DFT results

WScCsO3F4 [P1, triclinic]; r2SCAN+rVV10; V/N: 16.6 Å³/atom
Ag2AlSn3Ge3 [Pmma]; r²SCAN; V/N: 24.8 Å³/atom
TiZr2CN2 [P3m1, trigonal]; PET-OMAD-S (machine-learned potential); V/N: 11.2 Å³/atom
HfPd3Co3Ge4 [Pm, monoclinic]; r²SCAN; V/N: 14.4 Å³/atom